{"formula": "NTaTi", "sg": "P4/mmm", "xc": "PBEsol+DMFT", "electronic heat capacity coefficient γ [mJ/(mol K²)]": 2.721}